Calculated properties

Task: estimate the r2SCAN+U+rVV10 result for tavorite-type LiV(PO4)(OH).
Answer: volume of the conventional unit cell 173.0 Å³ and number of formula units Z 2